DFT results

| compound | space group | case | functional | width of the defect's emission band at half its height, at 300 K [eV] | defect's Huang-Rhys factor |
|---|---|---|---|---|---|
| alpha-trisilicon tetranitride | #159 | Mg substitutional on Si (Mg(Si)) | the study of a defect (r²SCAN, along one configuration coordinate) | 0.67 | 8.7 |